With DFT (PBEsol), we obtain for hexagonal Au5Sr (space group P6/mmm, hexagonal) a unit cell volume of 123.9 Å³, a number of formula units Z of 1 and a volume per atom of 20.66 Å³.